We ran hybrid DFT (HSE06) on BaAs2O6 (P-31m) and found that its net moment is 0.00 μB/formula unit.

When AgSbP14 (Pnma) is calculated with DFT (r2SCAN), the total magnetic moment is 0.00 μB per formula unit.

We ran DFT (r2SCAN) on pyrochlore Tl2Pt2O7 and found that its total spin moment per formula unit is 0.00 μB.

When HfPtZn (Cmcm) is calculated with DFT (r2SCAN), the total spin moment per formula unit is 0.00 μB.

We ran DFT (r2SCAN) on SrBeGe (P63/mmc) and found that its total spin moment is 0.00 μB/formula unit.

We ran r²SCAN+rVV10 on Li2Sn2S3 (P-1) and found that its net moment per formula unit is 0.00 μB.

When ThCr2Si2-type NpCo2Si2 is calculated with DFT (PBEsol) (remark: not the ground state), the total magnetic moment per formula unit is 3.75 μB.

We ran r²SCAN+rVV10 on PrPt2B2C (I4/mmm) (remark: 4f moments left out) and found that its total spin moment per formula unit is 0.00 μB.

We ran r²SCAN+D4 on Si(NH3)H3I (R3m) and found that its net magnetic moment is 0.00 μB per formula unit.

When CuPS3 (C2221) is calculated with r²SCANh, the net magnetic moment is 0.00 μB per formula unit.

When Ba2FeNbO6 (Pmm2) is calculated with DFT (PBE) (remark: another spin order may be lower), the magnetic moment is 4.27 μB per formula unit.

We ran r²SCAN+rVV10 on Ba4Fe2S4I5 (I4/m) and found that its total spin moment per formula unit is 0.00 μB.

When Na2TeBr6 (P-31m) is calculated with HSEsol, the total magnetic moment per formula unit is 0.00 μB.

When Zr2FeIn (P4/mmm) is calculated with hybrid DFT (HSE06), the net moment per formula unit is 0.81 μB.

When TmPt3 (Pm-3m) is calculated with optB88-vdW (remark: 4f moments left out), the magnetic moment is 0.00 μB/formula unit.

When Cu2AlGa3O8 (R-3m) is calculated with DFT (LDA) (remark: another spin order may be lower), the net moment per formula unit is 1.99 μB.

We ran DFT (r2SCAN) on Cs2MgVF6 (Fm-3m) and found that its net magnetic moment is 3.0 μB/formula unit.

We ran DFT (r2SCAN) on Zr2V3Ni (P63/mmc) and found that its total spin moment is 0.00 μB per formula unit.

We ran HSEsol on LiAg4Zn7In4Te16 (I-4) and found that its net magnetic moment is 0.00 μB per formula unit.

We ran r²SCAN+rVV10 on CsLiPtS2 (Fmmm) and found that its total spin moment is 0.00 μB/formula unit.

When VFe3Ni12 (P4/mmm) is calculated with DFT (r2SCAN), the magnetic moment is 0.00 μB per formula unit.

When Co2Ni2Cu4Al7 (P3m1) is calculated with DFT (PBE) (remark: another spin order may be lower), the total magnetic moment is 3.48 μB/formula unit.

When TiPt12In3 (Im-3m) is calculated with DFT (r2SCAN), the total spin moment is 0.00 μB per formula unit.

When Pr2MgSnO6 (P4/mmm) is calculated with DFT (PBEsol) (remark: another spin order may be lower), the net moment per formula unit is 4.0 μB.